Simulation summary

hexagonal C (0001)/cubic CuCl (110) stack / r²SCAN+rVV10 (remark: this method failed a lab check: work of separation) / W_sep: 0.24 J/m^2
L12-ordered Pt3Cu / MEAM (force field) / ΔE relative to Cmmm: -20.76 meV/atom
tetragonal SrTiO3 (space group I4/mcm, tetragonal), cerium dopant on a strontium site, in the growth environment that most promotes this defect / r²SCAN with HSE06 band edges (remark: further charges may be stable; By its imaginary polar vibration the perfect crystal would distort at 0 K, and these numbers are for the undistorted form) / energy of formation for net charge +2 with the electron chemical potential at the VBM: -5.42 eV / energy of formation for net charge +1 with the electron chemical potential at the VBM: -3.44 eV
Sr5Ge3 (space group I4/mcm, tetragonal) / r²SCAN with spin–orbit coupling (remark: The undoped crystal's own electrons and holes change the coefficient by 10 μV/K or more up to 10²¹ per cm³ at 300 K, up to 10²¹ at 600 K and up to 10²¹ at 900 K, and the second set's often at heavier doping and lower temperature too. Those values, of which some even have their sign reversed, hang on the overlap, and on giving electrons and holes the same relaxation time. r2SCAN can close a real gap. HSE06 gives these bands no gap) / intrinsic a-axis conductivity normalised by the relaxation time τ at 300 K: 36 ×10¹⁸ per Ω m s / intrinsic a-axis conductivity normalised by the relaxation time τ at 600 K: 39 ×10¹⁸ per Ω m s / intrinsic a-axis conductivity normalised by the relaxation time τ at 900 K: 43 ×10¹⁸ per Ω m s / undoped electrical conductivity over relaxation time along the c axis at 300 K: 7.5 ×10¹⁸ per Ω m s / undoped electrical conductivity over relaxation time along the c axis at 600 K: 9.0 ×10¹⁸ per Ω m s / undoped electrical conductivity over relaxation time along the c axis at 900 K: 11 ×10¹⁸ per Ω m s
La2OsAgC (space group P4/mmm, tetragonal) / r2SCAN / DOS at the Fermi level (SOC included): 0.48 per eV per atom
K2LaCl5 (space group Pnma, orthorhombic), temperature: 300 K / r²SCAN+rVV10 / median mean free path (MFP) of heat-conducting phonons: 11 nm / median group velocity of heat-carrying phonons: 1.8 km s⁻¹ / κ-weighted median phonon relaxation time: 5.6 ps
LuWO4Cl (space group P-1, triclinic), temperature: 300 K / r2SCAN / lattice contribution to the thermal conductivity along a within one grain of size 100 nm: 1.9 W/(m·K) / κ_L along b in a single 100 nm grain: 2.2 W/(m·K) / grain-interior phonon thermal conductivity parallel to c at 100 nm grain size: 2.0 W/(m·K)
K3TlNbO3F3 (space group R3c) / r²SCAN+rVV10 / net magnetic moment μ: 0.00 μB per atom
CaMgZn2Al (space group I-4m2, tetragonal) / r2SCAN / principal EFG component V_zz at the Ca site: 1.15 ×10²¹ V/m² / quadrupole asymmetry parameter for calcium: 0.00 / magnitude of e²qQ/h at the Ca site: 1.13 MHz / highest NQR transition frequency for Ca: 0.243 MHz / principal EFG component V_zz at the Mg site: -0.14 ×10²¹ V/m² / quadrupole asymmetry parameter for magnesium: 0.00
ordered GaAs0.75P0.25 (space group P-43m, cubic), holes / HSE06 with spin–orbit coupling / peak thermoelectric power factor per relaxation time at 300 K: 8.6 ×10¹⁰ W/(m K² s) / peak thermoelectric power factor per relaxation time at 600 K: 31 ×10¹⁰ W/(m K² s) / peak thermoelectric power factor per relaxation time at 900 K: 62 ×10¹⁰ W/(m K² s)
Ba2PoO4 (space group I4/mmm, tetragonal) / r2SCAN / valence-band separation E_v1 − E_v2: 2.48 eV
Sr2NiWO6 (space group C2/m, monoclinic) / r²SCAN+U / average Bader charge of Sr: 1.64 e / average Bader charge of Ni: 1.38 e / average Bader charge of W: 3.16 e / average Bader charge of O: -1.30 e
RbKCrO4 (space group P21/m, monoclinic) / HSE06 / theoretical minimum vertical gap between the valence and conduction bands: 4.62 eV / theoretical E_g (with SOC): 4.60 eV
MgB2GeO6 (space group R-3, rhombohedral) / MACE-MPA-0 (machine-learned potential) / elastic stiffness c44: 70.29 GPa / Voigt-Reuss-Hill Poisson ratio ν_VRH: 0.237 / v_L (polycrystal): 8.630 km s⁻¹ / S-wave velocity of the polycrystalline material: 5.066 km s⁻¹ / Debye characteristic temperature from elastic data: 803.3 K
Ga3Ge (space group Pm-3m, cubic) / r2SCAN / plasma energy: 11.62 eV / v_F,rms: 15.2 ×10⁵ m/s / resistivity–mean free path product (ρλ): 5.87 ×10⁻¹⁶ Ω m²
KBaAsS3 (space group P21/c, monoclinic) / r²SCAN+rVV10 / electron DOS effective mass: 4.5 m_e / conduction band effective density of states N_c at 300 K: 2.4e+20 per cm³ / energy separation between the two lowest conduction bands: 0.00 eV / effective mass of holes: 2.0 m_e / density of states effective mass of holes: 2.9 m_e / hole effective density of states (Nv) at 300 K: 1.2e+20 per cm³
TaMnFeGe (space group F-43m, cubic), holes / HSE06 with spin–orbit coupling / peak thermoelectric power factor per relaxation time at 300 K: 11 ×10¹⁰ W/(m K² s) / peak thermoelectric power factor per relaxation time at 600 K: 33 ×10¹⁰ W/(m K² s) / peak thermoelectric power factor per relaxation time at 900 K: 59 ×10¹⁰ W/(m K² s)
Sc2V4O9 (space group P2/c, monoclinic) / r²SCAN+U / atomic volume: 10.7 A^3/atom
AgCoAsO4 (space group I-4, tetragonal) / r²SCAN+U / saturation magnetization: 0.33 T
Si (001) covered by C49-TiSi2, with Ge segregated at the interface / r2SCAN / γ_int: 1.58 J/m^2
B3 BeSe, gallium dopant on a beryllium site / r²SCAN with HSE06 band edges (remark: further charges may be stable) / number of unpaired electrons per defect of charge +1: 0.00 / number of unpaired electrons per defect of charge 0: 1
Cu2CdGeSe3S(001) (space group Cm, monoclinic), terminated by half a plane of Cu over 2 Se, from the bulk band edges / HSE06 / surface ionization potential: 5.17 eV
Hf4InSnB2 (space group P-6m2, hexagonal) / r2SCAN / Hf 5d contribution to N(E_F) in states per eV per Hf atom: 0.55 / In 5s contribution to N(E_F) in states per eV per In atom: 0.038 / In 5p contribution to N(E_F) in states per eV per In atom: 0.35 / Sn 5s contribution to N(E_F) in states per eV per Sn atom: 0.020 / Sn 5p contribution to N(E_F) in states per eV per Sn atom: 0.17 / B 2p contribution to N(E_F) in states per eV per B atom: 0.097
InSbS4 (space group P2/m), at 600 K / r²SCAN+rVV10 / median heat-carrier speed in the most thermally conductive direction: 2.5 km s⁻¹ / κ-weighted median phonon lifetime for transport along the most conductive direction: 6.5 ps